First-principles data

Crystal, Symmetry, Method, Remark, Result
Hf2V2CN2, "Imm2, No. 44", MACE-MPA-0 (machine-learned potential), -, unit-cell volume (Z = 2) 166.6 Å³
LiCdInS2, "R3m, No. 160", DFT (r2SCAN), -, "unit-cell volume (hexagonal axes, Z = 3) 332.7 Å³"
Al2AsSb, "Cm, No. 8", PET-OMat-S (machine-learned potential), -, unit-cell volume 169.3 Å³; number of formula units Z 2; volume per atom 21.16 Å³
Cu2PdSiS4, I-42m, DFT (r2SCAN), -, unit-cell volume 287.2 Å³; number of atoms in the cell 16
Au4In7Pd, P-43m, hybrid DFT (HSE06), -, unit-cell volume 276.1 Å³; number of formula units Z 1
GeCoSi, "F-43m, No. 216", DFT (LDA), -, unit-cell volume (Z = 4) 157.5 Å³
Rb4HfPtBr12, "P-3m1, No. 164", SevenNet-0 (machine-learned potential), -, unit-cell volume (18 atoms) 664.8 Å³
Ir2Ag3, R-3m, DFT-PBEsol, -, unit-cell volume (hexagonal axes) 230.3 Å³; number of atoms in the cell 15
TiBr2, "Fm-3m, No. 225", PET-OMat-S (machine-learned potential), -, unit-cell volume (Z = 4) 297.6 Å³
Li7N2F, "R-3m, No. 166", hybrid DFT (HSE06), -, unit-cell volume (hexagonal axes) 306.6 Å³; number of formula units Z 3
WAsBr, "P63mc, No. 186", rev-vdW-DF2, -, unit-cell volume 125.1 Å³; number of formula units Z 2
Tl2Cu2SnS4, C222, HSEsol, -, unit-cell volume 395.6 Å³; number of formula units Z 2
Hf2NbC2, "R-3m, No. 166", hybrid DFT (HSE06), -, "unit-cell volume (hexagonal axes, 15 atoms) 213.0 Å³"
LaNbO4, "P-4m2, No. 115", DFT-PBEsol, -, unit-cell volume 73.93 Å³; number of formula units Z 1
CdZnW2O8, "P2, No. 3", PET-OMat-S (machine-learned potential), -, unit-cell volume 149.2 Å³; number of formula units Z 1
Ce2Rh15Si7, "Pm-3m, No. 221", DFT (r2SCAN), -, unit-cell volume 691.2 Å³; number of formula units Z 2; volume per atom 14.40 Å³
Pb2Cu2CoO2S2, "I4/mmm, No. 139", DFT-PBEsol, -, unit-cell volume (18 atoms) 276.5 Å³
Ba2SiO4, "Fddd, No. 70", SevenNet-l3i5 (machine-learned potential), -, unit-cell volume (Z = 8) 1019 Å³
LuMn26Co27, "R3m, No. 160", DFT (r2SCAN), -, unit-cell volume (hexagonal axes) 1912 Å³; number of formula units Z 3
TiO2, "Pnma, No. 62", SevenNet-l3i5 (machine-learned potential), -, unit-cell volume 205.3 Å³; number of atoms in the cell 12
Sr2BeO3, "C2/c, No. 15", DFT (r2SCAN), -, unit-cell volume 352.6 Å³; number of atoms in the cell 24
Cd2Zn3Te2O3, "P1, No. 1", DFT (r2SCAN), -, unit-cell volume 187.3 Å³; number of formula units Z 1
Zr5Co, P4/mmm, DFT-PBEsol, -, unit-cell volume (Z = 1) 119.3 Å³; volume per atom 19.88 Å³
Ag2MnAlS4, "C2, No. 5", DFT-PBEsol, -, unit-cell volume (Z = 2) 329.4 Å³
TaW4Ru, "Cmm2, No. 35", DFT (r2SCAN), -, unit-cell volume (12 atoms) 190.0 Å³; volume per atom 15.83 Å³
Mn4Ni2PdCu9, "P4/mmm, No. 123", DFT (r2SCAN), -, unit-cell volume (Z = 1) 196.5 Å³; volume per atom 12.28 Å³
InAl5As3P3, P3m1, SevenNet-l3i5 (machine-learned potential), -, unit-cell volume 275.1 Å³; number of formula units Z 1
HfTiS4, I-4, DFT-PBEsol, doubtful, unit-cell volume 312.4 Å³; number of atoms in the cell 12
Ta4Rh5, I4/mmm, PET-OMat-S (machine-learned potential), -, unit-cell volume (18 atoms) 284.3 Å³; volume per atom 15.79 Å³
Al2HfN, Immm, DFT-PBEsol, -, unit-cell volume (Z = 2) 112.8 Å³
Ga3As2N, Cmc21, PET-MAD-S 1.6 (machine-learned potential), -, unit-cell volume 435.6 Å³; number of formula units Z 4; volume per atom 18.15 Å³
InAlO3, R3m, vdW-DF2, -, "unit-cell volume (hexagonal axes, 15 atoms) 178.6 Å³"